Simulation summary

W5Mo3 [P4/mmm] by EAM (force field) → unit-cell volume 127.1 Å³, number of formula units Z 1, volume per atom 15.89 Å³
La3Ni13B2 [P6/mmm] by r2SCAN meta-GGA → unit-cell volume 238.7 Å³, number of formula units Z 1, volume per atom 13.26 Å³